Computed values

- magnesium aluminum selenide (MgAl2Se4) (No. 166): r2SCAN+rVV10 in-plane (ab) electron effective mass 0.18 m₀, electron mass parallel to the c-axis 0.34 m₀